{"formula": "CaSnS2", "sg": "P4/nmm", "xc": "HSE06 hybrid DFT", "volume of the unit cell [Å³]": 193.0, "number of formula units Z": 2, "volume per atom [Å³]": 24.12}
{"formula": "Al2B3N5", "sg": "I-4m2", "xc": "DFT-LDA", "volume of the unit cell (20 atoms) [Å³]": 148.1, "volume per atom [Å³]": 7.403}
{"formula": "Ba2CuSe", "sg": "P3m1", "xc": "r2SCAN meta-GGA", "volume of the unit cell [Å³]": 293.6, "number of formula units Z": 2}
{"formula": "Cs8AgAu3Bi4", "sg": "C2/m", "xc": "r2SCAN meta-GGA", "volume of the unit cell [Å³]": 1424, "number of formula units Z": 2, "volume per atom [Å³]": 44.51}